Simulation summary

With a fit to the RPA's screening (on r2SCAN's bands), we obtain for Nd2MgSnO6 (P2_1/c) an inverse range of the screening of 1.41 Å⁻¹.

Calculations on RbIn4I5 (I4/m) with r2SCAN+SOC yield a valence spin splitting of 0.00 meV, a valence spin splitting coefficient α of 0.00 eV Å, a conduction spin splitting of 0.00 meV and a conduction spin splitting coefficient α of 0.00 eV Å.

With r²SCAN, we obtain for a (101)-oriented surface of ytterbium orthovanadate (YbVO4) (I4_1/amd) (outermost layer Yb, subsurface 2 O) a tensile surface stress averaged over directions of -0.1 N/m.

Calculations on Ba2RuIrO6 (R-3m) with r2SCAN shifted to the HSE06 gap yield a refractive index at long wavelengths of 3.42, an electronic permittivity of 11.7, a refractive index at 589 nm of 1.42, a birefringence at long wavelengths of 0.395, a birefringence at 589 nm of 1.114 and an onset of direct absorption at 1 per μm of 1.30 eV.

With r²SCAN, we obtain for Sr2AuIn (P2_1/m) a states at the Fermi level of 0.67 per eV per atom.

Calculations on lithium metathiogermanate (Li2GeS3) (Cmc2_1) with HSE yield a theoretical least direct gap of 3.76 eV and a theoretical band gap with spin-orbit coupling of 3.50 eV.

With r²SCAN, we obtain for MgPd6Sn (P4/mmm) a states at the Fermi level per eV per atom of its element (Pd 4d) of 0.73, a states at the Fermi level per eV per atom of its element (Sn 5s) of 0.20 and a states at the Fermi level per eV per atom of its element (Sn 5p) of 0.16.

With r²SCAN, we obtain for Ba2AgSn3 (Fmmm) a resistivity times mean free path along worst axis of 225 ×10⁻¹⁶ Ω m².